Simulation summary

1. CrWO6 (space group P6/mmm, hexagonal): PET-OMat-S (machine-learned potential) cell volume V 359.5 Å³, number of formula units Z 3
2. Ge3Te2Se (space group P-3m1, trigonal): r2SCAN+rVV10 unit cell volume 147.5 Å³, number of atoms in the cell 6
3. MoZrLi2O6 (space group R3, rhombohedral): PBEsol unit cell volume (hexagonal axes) 318.6 Å³, number of atoms in the cell 30
4. Cd2SSe (space group P6_3mc, hexagonal): Stillinger-Weber (force field) unit cell volume 209.8 Å³, number of formula units Z 2
5. NiPdSi2 (space group Pmc2_1, orthorhombic): PBEsol cell volume V (8 atoms) 105.4 Å³, volume per atom 13.17 Å³
6. Cu2BiRbF8 (space group I422, tetragonal): r2SCAN cell volume V 358.6 Å³, number of atoms in the cell 24
7. Bi4Rh3CoS4 (space group R3, rhombohedral): HSE06 conventional cell volume (hexagonal axes) 678.1 Å³, number of formula units Z 3
8. HgRb6Se4 (space group P6_3mc, hexagonal): r2SCAN+rVV10 unit cell volume (Z = 2) 807.8 Å³
9. ZnFe3Hf4 (space group P4/mmm, tetragonal): HSE03+SOC unit cell volume (8 atoms) 127.9 Å³
10. Cd2Zn4Mn (space group I4/mmm, tetragonal): r2SCAN (remark: not the ground state) unit cell volume (Z = 2) 245.0 Å³
11. GaHgSSe (space group P3m1, trigonal): PBE+D3(BJ) unit cell volume 212.8 Å³, number of atoms in the cell 8, volume per atom 26.60 Å³
12. Hf3VFe8 (space group R3m): r2SCAN (remark: doubtful) unit-cell volume (hexagonal axes, Z = 3) 506.5 Å³, volume per atom 14.07 Å³
13. SnInAgTe4 (space group I-4, tetragonal): PBEsol cell volume (14 atoms) 460.0 Å³
14. CuLi2O2 (space group C2/m, monoclinic): r2SCAN conventional cell volume (10 atoms) 91.30 Å³
15. HfCdN2 (space group P3m1, trigonal): SevenNet-0 (machine-learned potential) unit cell volume 55.25 Å³, number of atoms in the cell 4
16. SnPdSb2 (space group Cmmm, orthorhombic): PBEsol unit cell volume (Z = 2) 192.8 Å³